C13H20O4 (space group C2) was studied in r2SCAN+rVV10 shifted to the HSE06 gap, where its RI (long-wavelength limit) equals 1.57, its electronic dielectric constant equals 2.45, its n at 589 nm equals 1.58, its long-wavelength refractive-index anisotropy equals 0.016, its birefringence (λ = 589 nm) equals 0.017 and its Abbe number equals 68.

Within r2SCAN shifted to the HSE06 gap, palladium pyrophosphate (Pd$_2$P$_2$O$_7$) (space group C2/m) is found to have a RI (long-wavelength limit) of 1.93, an electronic dielectric constant of 3.73, a n at 589 nm of 2.01, a long-wavelength refractive-index anisotropy of 0.351, a birefringence (λ = 589 nm) of 0.423 and an Abbe number of 13.

Within r2SCAN shifted to the HSE06 gap, Ba$_2$Li$_2$O$_6$Te (space group R-3m) is found to have a RI (long-wavelength limit) of 1.84, an electronic dielectric constant of 3.39, a n at 589 nm of 1.87, a long-wavelength refractive-index anisotropy of 0.044, a birefringence (λ = 589 nm) of 0.047 and an Abbe number of 48.

neodymium oxytungstate (Nd$_2$WO$_6$) (space group P2$_1$2$_1$2$_1$) was studied in r2SCAN shifted to the HSE06 gap, where its RI (long-wavelength limit) equals 2.07, its electronic dielectric constant equals 4.30, its n at 589 nm equals 2.13, its long-wavelength refractive-index anisotropy equals 0.035, its birefringence (λ = 589 nm) equals 0.038 and its Abbe number equals 30.

Within r2SCAN shifted to the HSE06 gap, K$_2$MgO$_{10}$Si$_4$ (space group P-1) is found to have a RI (long-wavelength limit) of 1.52, an electronic dielectric constant of 2.31, a n at 589 nm of 1.53, a long-wavelength refractive-index anisotropy of 0.008, a birefringence (λ = 589 nm) of 0.008 and an Abbe number of 77.

Within r2SCAN shifted to the HSE06 gap, AmCs$_5$O$_6$ (space group C2/m) is found to have a RI (long-wavelength limit) of 1.95, an electronic dielectric constant of 3.79, a n at 589 nm of 1.83, a long-wavelength refractive-index anisotropy of 0.019, a birefringence (λ = 589 nm) of 0.120 and an energy at which direct absorption first reaches 1 per micrometre of 1.98 eV.

Within r2SCAN shifted to the HSE06 gap, Ag6ZnF8 (space group R-3) is found to have a RI (long-wavelength limit) of 1.85, an electronic dielectric constant of 3.41, a n at 589 nm of 1.91, a long-wavelength refractive-index anisotropy of 0.051, a birefringence (λ = 589 nm) of 0.062 and an energy at which direct absorption first reaches 1 per micrometre of 2.61 eV.

Within r2SCAN shifted to the HSE06 gap, FO$_4$Sb$_3$ (space group P2/c) is found to have a RI (long-wavelength limit) of 2.10, an electronic dielectric constant of 4.39, a n at 589 nm of 2.17, a long-wavelength refractive-index anisotropy of 0.150, a birefringence (λ = 589 nm) of 0.177 and an Abbe number of 20.